Calculated properties

Compound  Space group  Case  Theory  Result
monoclinic copper germanium sulfide  -  -  r²SCAN+rVV10  bulk modulus 86 GPa
Sc₄Mg₃S₈  C2/m  -  DFT-r2SCAN  volume per atom 18.8 Å³ per atom
RuTi₃Te₆  R3̄  -  DFT-r2SCAN  Ru magnetic moment 0.18 Bohr magnetons; Te magnetic moment -0.05 Bohr magnetons
Hf2TiZn3  P4/mmm  -  DFT-r2SCAN  avg. Bader vol. (Hf) 16.6 Å^3; avg. Bader vol. (Ti) 12.2 Å^3; avg. Bader vol. (Zn) 18.5 Å^3
C₁₆H₁₇NO₂S  P2₁  -  r²SCAN+rVV10  principal component of the electric field gradient at the nitrogen site 7.50 ×10²¹ V/m²; EFG asymmetry (N) 0.82; unsigned quadrupole coupling constant (QCC) of N 3.70 MHz; position of the highest-frequency peak in the nitrogen NQR spectrum 3.53 MHz; principal component of the electric field gradient at the sulfur site 3.57 ×10²¹ V/m²; EFG asymmetry (S) 0.31
VCaBr₄  C2/m  -  r²SCAN+U+rVV10 shifted to the HSE06 gap  E_onset (direct absorption, α = 1/μm) 4.33 eV; theoretical excess of the optical onset over the energy gap 0.24 eV; E_onset (direct absorption, α = 10/μm) 5.94 eV; linear absorption coefficient (direct transitions, 589 nm) 0.00 per μm; ideal solar cell efficiency η (thickness L = 0.5 μm, direct absorption) 0.0 %
chalcopyrite cadmium tin phosphide  -  Mo_Sn, 1 in 8  DFT-r2SCAN  cell length a 5.916 Å; c lattice constant 11.53 Å; average distance from the dopant site to its 4 nearest neighbors 2.370 Å; ΔV_atom/V_atom -1.174 %
ScZn₂NO₂  Cmc2₁  on the lattice of Zn2GaNO2  PBE0  theoretical minimum direct energy gap 4.672 eV
PdIrMo₂  Pmm2  -  DFT-r2SCAN  avg. Bader vol. (Mo) 13.3 Å^3; avg. Bader vol. (Ir) 17.4 Å^3; avg. Bader vol. (Pd) 15.3 Å^3
KScBr4  P2/c  -  DFT-HSE06  formation enthalpy -1.91 eV per atom
C₁₃H₉F₂NO  P1̄  -  r²SCAN+rVV10  unsigned quadrupole coupling constant (QCC) of N 3.69 MHz; position of the highest-frequency peak in the nitrogen NQR spectrum 2.99 MHz
BaSc2Ge3O10  P21/m  -  DFT-r2SCAN  second-order elastic constant C44 41.3 GPa; second-order elastic constant C55 54.5 GPa; second-order elastic constant C66 54.0 GPa; second-order elastic constant C15 -38.6 GPa; second-order elastic constant C25 -2.8 GPa; second-order elastic constant C35 -28.4 GPa